Calculated properties

formula  symmetry  theory  result
tetragonal Fe3NiAl4 intermetallic  P4/mmm  DFT (r2SCAN)  absorption of a small sphere in water (400 to 700 nm) 15 μm²/μm³; absorption of a small sphere in water (700 to 1350 nm) 5.0 μm²/μm³
orthorhombic copper palladium oxide CuPdO2  Pmna  r2SCAN+U  quadrupole coupling size (O) 1.80 MHz; highest NQR line (O) 0.518 MHz
ilmenite CdTiO3  R-3  DFT (r2SCAN)  electron effective mass 2.30 electron masses
ZrSe2(0001) (P-3m1) deposited on Mg4Ta2O9(0001) (P-3c1)  -  r2SCAN+rVV10  work of separation 0.37 J/m²; shortest distance across 2.87 Å; interface dipole -0.04 eV
orthorhombic cesium bismuth copper sulfide Cs3Bi5Cu2S10  Pnnm  r2SCAN+rVV10  band centre from the valence band top (filled shells, Cu 3d) -1.47 eV; electrons per atom (filled shells, S 3p) 4.8; band centre from the valence band top (filled shells, S 3p) -2.97 eV
orthorhombic Ta4Ir5In intermetallic  Pmmm  DFT (r2SCAN)  plasma frequency 5.27 eV; rms Fermi velocity 4.93 ×10⁵ m/s; resistivity times mean free path 9.62 ×10⁻¹⁶ Ω m²; lowest plasma frequency 2.61 eV; highest plasma frequency 6.63 eV; resistivity times mean free path along best axis 6.07 ×10⁻¹⁶ Ω m²
triclinic iron aluminum tungsten oxide FeAlW2O8  P-1  r2SCAN+U and HSE06  strongest infrared line 603 cm-1; strongest infrared line's intensity 1843 km/mol; total infrared intensity 14780 km/mol; highest polar longitudinal frequency 846 cm-1
triclinic Ag2C2O5  P1  DFT (r2SCAN)  elastic constant (C11) 63.6 GPa; elastic constant (C12) 62.2 GPa; elastic constant (C13) 48.7 GPa; elastic constant (C22) 98.2 GPa; elastic constant (C23) 45.8 GPa; elastic constant (C33) 60.3 GPa